We ran MACE-MPA-0 (machine-learned potential) on ordered Si0.5Ge0.5 (space group P3m1) and found that its lowest optical phonon at the zone centre (negative if imaginary) is 70.90 cm⁻¹.
We ran r2SCAN on LaPdPtSb2 (space group P4/nmm) and found that its formation energy is -0.99 eV per atom.
We ran r2SCAN+SOC on RbAuI3 (space group C2/m) (remark: The undoped crystal's own electrons and holes change the coefficient by 10 μV/K or more up to 10¹⁹ per cm³ at 600 K and up to 10²⁰ at 900 K, and the second set's often at heavier doping and lower temperature too. Those values, of which some even have their sign reversed, hang on the gap, and on giving electrons and holes the same relaxation time. r2SCAN usually makes a gap too narrow. HSE06 gives these bands a gap of 0.79 eV) and found that its undoped carriers of each sign (300 K) is 1.7e+15 per cm³, its undoped carriers of each sign (600 K) is 7.1e+17 per cm³ and its undoped carriers of each sign (900 K) is 7.3e+18 per cm³.
When Eu2SiO4(CO3) (space group P-1) is calculated with r2SCAN, the field gradient Vzz (Si) is 1.64 ×10²¹ V/m², the field gradient's asymmetry (Si) is 0.51, the field gradient Vzz (C) is 3.08 ×10²¹ V/m² and the field gradient's asymmetry (C) is 0.10.
We ran HSE06 on ordered CdI1.5Br0.5 (space group Pmm2) and found that its calculated least direct gap is 3.01 eV, its calculated band gap with spin-orbit coupling is 2.73 eV and its calculated least direct gap with spin-orbit coupling is 2.73 eV.
When an Y3Co8Ge(10-12) slab (space group P63/mmc) is calculated with r2SCAN, the surface energy is 1.65 J/m².
When InAlWO6 (space group P-31c) (600 K) is calculated with r2SCAN, the lattice thermal conductivity (a) is 4.3 W/(m K), the lattice thermal conductivity (b) is 4.3 W/(m K) and the lattice thermal conductivity (c) is 3.8 W/(m K).
We ran HSE06 on PbMgCoF6 (space group P-31c) and found that its calculated band gap is 5.05 eV.
We ran r2SCAN on Pt2CuGe (space group P4/mmm) and found that its states at Fermi level with spin-orbit coupling is 0.33 per eV per atom.
When Nb3Ti2Mo2 (space group R-3m) is calculated with PBEsol (remark: without LO-TO splitting), the highest zone-center phonon frequency is 245 cm⁻¹.
When ScCmO4 (space group P4/mmm) is calculated with r2SCAN, the formation energy is -2.96 eV per atom.
We ran r2SCAN+rVV10 on FrPd2Cl8 (space group P2/m) and found that its mean Bader basin volume (Fr) is 42.2 Å³, its mean Bader basin volume (Pd) is 13.3 Å³ and its mean Bader basin volume (Cl) is 28.3 Å³.
We ran SevenNet-l3i5+D3(BJ) (machine-learned potential) on MgCu2F12 (space group P-4m2) and found that its lowest optical phonon at the zone centre (negative if imaginary) is -93.74 cm⁻¹.
We ran r2SCAN+rVV10 on Y8Si3Te4S (space group R-3m) and found that its plasma frequency is 3.24 eV, its rms Fermi velocity is 6.16 ×10⁵ m/s, its resistivity times mean free path is 29.6 ×10⁻¹⁶ Ω m², its lowest plasma frequency is 2.79 eV, its highest plasma frequency is 3.44 eV and its resistivity times mean free path along best axis is 26.9 ×10⁻¹⁶ Ω m².
When an antiperovskite Ca3SnO(1 0 0) slab is calculated with r2SCAN (remark: may be polar), the surface energy is 1.08 J/m².
We ran r2SCAN+rVV10 shifted to the HSE06 gap on Tl4Dy3YS8 (space group R-3m) and found that its refractive index at 589 nm (across c) is 2.72 and its refractive index at 589 nm (along c) is 2.82.